At the derived from HSE06, and from the study of self-trapping (r²SCAN, with the carrier's self-interaction removed), with any spin-orbit correction level, La2TeO6 in P21 shows a calculated band gap (including any spin-orbit correction) minus the self-trapped electron level depth of 2.40 eV.